Simulation summary

Q: What does r2SCAN give for Ni2Pd11Sb2 in No. 12?
A: The cell volume V is 453.3 Å³ and the number of atoms in the cell is 30.

Q: What does SOGGA give for InMnP in No. 129?
A: The volume of the unit cell is 90.64 Å³ and the number of formula units Z is 2.

Q: What does SG4 give for LiNi2P2 in No. 139?
A: The unit cell volume is 125.9 Å³, the number of atoms in the cell is 10 and the volume per atom is 12.59 Å³.

Task: estimate the r2SCAN+U result for vanadia in No. 58.
Answer: unit-cell volume 364.6 Å³, number of formula units Z 4 and volume per atom 13.02 Å³

Q: What does r2SCAN give for Ti5ZnSb2 in I4/mcm?
A: The volume of the conventional unit cell is 562.2 Å³ and the number of atoms in the cell is 32.

Task: estimate the r2SCAN result for Sc2Zn5Sn in No. 63.
Answer: cell volume V 568.6 Å³, number of formula units Z 4 and volume per atom 17.77 Å³

Task: estimate the r2SCAN+rVV10 result for Mg3ZnN in Pm-3m.
Answer: unit cell volume (Z = 1) 76.15 Å³ and volume per atom 15.23 Å³

Q: What does r2SCAN give for W2RhZn in Pmma?
A: The conventional cell volume is 1182 Å³ and the number of formula units Z is 20.

Q: What does r2SCAN+rVV10 give for C11H15N5O3 in No. 2?
A: The conventional cell volume is 595.7 Å³ and the number of formula units Z is 2.

Task: estimate the PET-OMat-S (machine-learned potential) result for Co5NiAl6 in No. 71.
Answer: cell volume V (24 atoms) 280.4 Å³

Q: What does r2SCAN give for CaMg2Zn3 in No. 194?
A: The cell volume is 239.6 Å³ and the number of atoms in the cell is 12.

Task: estimate the r2SCAN+rVV10 result for NiP2Se7 in No. 2.
Answer: conventional cell volume (Z = 8) 2095 Å³ and volume per atom 26.19 Å³

Q: What does r2SCAN+D4 give for GeAsS in No. 12?
A: The unit cell volume (Z = 4) is 301.4 Å³.

Task: estimate the LDA result for CSe2 in Cmce (remark: doubtful: it relaxed to a cell whose proportions differ from the given one's by over 8%).
Answer: unit cell volume (Z = 4) 294.5 Å³

Task: estimate the r2SCAN result for Y2Al2SnSi in No. 38.
Answer: unit cell volume 259.3 Å³, number of formula units Z 2 and volume per atom 21.61 Å³

Q: What does MACE-MPA-0 (machine-learned potential) give for CsRbCa2Sb2 in P4mm?
A: The unit cell volume is 250.0 Å³ and the number of formula units Z is 1.

Task: estimate the rVV10 result for NpNi2Ge2 in No. 139 (remark: not the ground state).
Answer: conventional cell volume 167.3 Å³ and number of formula units Z 2

Q: What does PBE give for SnMgO2 in No. 129?
A: The cell volume V is 114.2 Å³ and the number of atoms in the cell is 8.

Q: What does PBEsol give for Pb5ZnSe3Te3 in No. 156?
A: The unit cell volume (Z = 1) is 348.5 Å³.

Q: What does r2SCAN give for Nb2CuC in No. 194?
A: The unit cell volume (8 atoms) is 111.7 Å³.

Q: What does r2SCAN+rVV10 give for GeSb2Se4 in No. 160?
A: The unit-cell volume (hexagonal axes) is 544.5 Å³ and the number of formula units Z is 3.

Task: estimate the r2SCAN result for SrPbS2 in No. 166.
Answer: cell volume (hexagonal axes, Z = 3) 327.4 Å³

Task: estimate the SevenNet-0 (machine-learned potential) result for YZnNiSn2 in No. 119.
Answer: unit cell volume 209.1 Å³, number of atoms in the cell 10 and volume per atom 20.91 Å³

Q: What does r2SCAN give for TbNi4B in P6/mmm?
A: The conventional cell volume (12 atoms) is 145.7 Å³ and the volume per atom is 12.14 Å³.